Calculated properties

| Crystal | Space group | Theory | Unit cell volume (Z = 2) [Å³] |
|---|---|---|---|
| LaAcCu2Te4 | C2/m, #12 | HSEsol | 484.2 |